Simulation summary

Ti2AgAu3Ga2 (P4mm) by PBEsol => unit-cell volume (Z = 1) 131.9 Å³
Na2BeGeS4 (I-4) by LDA => unit cell volume (Z = 2) 313.0 Å³
In4AlB3Sb4As4 (Imm2) by PBE+D3(BJ) => cell volume V (32 atoms) 785.7 Å³
EuGa2 (Cmmm) by r2SCAN => cell volume 535.4 Å³, number of formula units Z 8